Crystal  Space group  System  measured  Method  Remark  Result
trigonal Pt2S3Se3Ta  P3m1, no. 156  under uniaxial strain of -1.6% in the [1-100] direction  -  r²SCAN+D3(BJ)  -  average strain perpendicular to the loading direction 0.631 %
VW4  I4/mmm  -  -  DFT (r2SCAN)  -  ρ 17.02 g cm⁻³; signed distance to the hull of all other phases (positive above) 11 meV/atom; crystal binding energy relative to isolated atoms 7.38 eV per atom; density of states at the Fermi energy 0.36 per eV per atom
tetragonal Mg4S5Zn  I4/m, no. 87  -  -  EV93  doubtful  harmonic mean of the directional hole effective masses 0.795 m_e
tetragonal MgPt9Ta2  P4/mmm, no. 123  -  -  DFT (r2SCAN)  -  reflectivity for light of wavelength 450 nm 63 %; reflectivity for light of wavelength 550 nm 57 %; reflectivity for light of wavelength 633 nm 58 %; reflectivity for light of wavelength 650 nm 57 %
NaMn2Cl5  Cmcm  -  -  r²SCAN+U+rVV10  -  magnitude of CQ(Mn) 38.9 MHz; highest zero-field quadrupole resonance frequency of the Mn nuclei 11.4 MHz
BaCuFeO3  I4/mmm  -  -  r²SCAN+U  -  ρ 5.95 g cm⁻³; signed distance to the hull of all other phases (positive above) 44 meV/atom
TaCoPtAl5  Pmm2  -  -  DFT (PBEsol)  -  calculated energy gap 0.00 eV
monoclinic ISSr  C2/m, no. 12  -  -  r²SCAN+rVV10  -  calculated energy gap 2.92 eV
C6H10N2O2  P-1  -  -  r²SCAN+rVV10  -  ΔEf -0.36 eV per atom
Ni3Sn-type Co3Cr  -  -  -  DFT (r2SCAN)  -  magnetic polarization J 0.34 T; DOS spin polarization at EF -61 %
hexagonal HgO5RuSr  P6_3/m, no. 176  -  -  hybrid DFT (HSE06)  -  calculated direct gap Eg^dir 2.43 eV
CdGa4As4Se  R3m  In on Cd's site, in the growth that favours it most  -  r²SCAN with HSE06 band edges  -  formation energy in the +1 charge state with the Fermi level at the valence band maximum -0.63 eV; formation energy in the 0 charge state with the Fermi level at the valence band maximum 0.48 eV
monoclinic AuBa2NZn  P2_1/m, no. 11  -  -  r²SCAN+rVV10  -  elastic stiffness C44 11.9 GPa; elastic stiffness C55 17.8 GPa; elastic stiffness C66 9.3 GPa; elastic stiffness C15 0.2 GPa; elastic stiffness C25 1.1 GPa; elastic stiffness C35 11.2 GPa
orthorhombic Ba2BiInS5  Cmc2_1, no. 36  temperature: 300 K  -  r²SCAN+rVV10  -  frequency at 50% cumulative lattice thermal conductivity for 100 nm grains 45 cm-1; frequency at 90% cumulative lattice thermal conductivity for 100 nm grains 108 cm-1
triclinic lead orthosilicate (Pb2SiO4)  P-1, no. 2  -  Pb2SiO4 (phase not stated): formation enthalpy = -1309 kJ/mol (crystalline state)  DFT (r2SCAN)  -  ΔEf -2.05 eV per atom
Cu2Mg Laves phase(111) surface  -  terminated by 3 Cu over Mg  -  DFT (r2SCAN)  -  vacuum work function 4.45 eV